Computed values

| Formula | Space group | Method | Result |
|---|---|---|---|
| Sc6Zn2Cd3Si | Amm2, orthorhombic | HISS | volume of the unit cell 482.6 Å³; number of formula units Z 2; volume per atom 20.11 Å³ |
| NbMo2 | P-3m1, trigonal | MACE-MPA-0 (machine-learned potential) | volume of the unit cell 51.00 Å³; number of atoms in the cell 3; volume per atom 17.00 Å³ |
| Na3AlSe3 | P21/c, monoclinic | r2SCAN+rVV10 | volume of the unit cell (Z = 4) 692.2 Å³; volume per atom 24.72 Å³ |
| Tl2GeS3 | P-1 | r2SCAN+rVV10 | volume of the unit cell 316.7 Å³; number of formula units Z 2; volume per atom 26.39 Å³ |
| TaNb2C3 | P63/mmc, hexagonal | r2SCAN meta-GGA | volume of the unit cell 136.6 Å³; number of formula units Z 2; volume per atom 11.38 Å³ |
| Sn6PbSi3 | Cm | DFT (PBEsol) | volume of the unit cell 603.2 Å³; number of formula units Z 2 |
| pyrite FeS2 | Pa-3, cubic | MACE-MPA-0 (machine-learned potential) | volume of the unit cell 159.0 Å³; number of formula units Z 4; volume per atom 13.25 Å³ |
| 21R-ZnS | - | PBE+D3(BJ) | volume of the unit cell (hexagonal axes) 833.0 Å³; number of formula units Z 21 |
| α-NaCoO2 | - | PET-OMat-S (machine-learned potential) | volume of the unit cell (hexagonal axes, Z = 3) 115.4 Å³ |
| BaPtSn2Bi | I4mm, tetragonal | DFT-LDA | volume of the unit cell (10 atoms) 270.5 Å³ |
| SrY(BO3)2 | R-3 | r2SCAN meta-GGA | volume of the unit cell (hexagonal axes) 399.6 Å³; number of formula units Z 3; volume per atom 13.32 Å³ |
| CuNi2Ge2 | Pmma, orthorhombic | r2SCAN meta-GGA | volume of the unit cell 128.6 Å³; number of atoms in the cell 10 |
| Tl3SbS3 | R3m, rhombohedral | r2SCAN+rVV10 | volume of the unit cell (hexagonal axes, Z = 3) 580.6 Å³ |
| Pb2SbBr | R-3m, rhombohedral | r2SCAN+rVV10 | volume of the unit cell (hexagonal axes) 396.6 Å³; number of atoms in the cell 12; volume per atom 33.05 Å³ |
| TaNi2 | I4/mmm, tetragonal | r2SCAN meta-GGA | volume of the unit cell 77.40 Å³; number of formula units Z 2; volume per atom 12.90 Å³ |
| α-AgSO4 | C2/c, monoclinic | r2SCAN+rVV10 | volume of the unit cell 1209 Å³; number of atoms in the cell 96 |
| NiFe2SiO6 | Cmme, orthorhombic | r2SCAN+U | volume of the unit cell (40 atoms) 412.8 Å³ |
| RhPd2Sn4 | R-3m, rhombohedral | r2SCAN meta-GGA | volume of the unit cell (hexagonal axes) 437.9 Å³; number of formula units Z 3; volume per atom 20.85 Å³ |
| Hf3TiN4 | Pm-3m | r2SCAN meta-GGA | volume of the unit cell (8 atoms) 89.28 Å³; volume per atom 11.16 Å³ |
| Cs2H2SSe | P1, triclinic | DFT (PBEsol) | volume of the unit cell (6 atoms) 185.8 Å³ |
| Rb2Zn3S4 | Ibam, orthorhombic | r2SCAN+rVV10 | volume of the unit cell (Z = 4) 842.8 Å³ |
| CuNiAuIn2 | Cm, monoclinic | r2SCAN meta-GGA | volume of the unit cell (10 atoms) 173.9 Å³ |
| CdHgZn2Te4 | Cm, monoclinic | Stillinger-Weber (force field) | volume of the unit cell 495.6 Å³; number of formula units Z 2 |
| NaAlSiS4 | I-4, tetragonal | vdW-DF-C09 | volume of the unit cell 317.8 Å³; number of formula units Z 2 |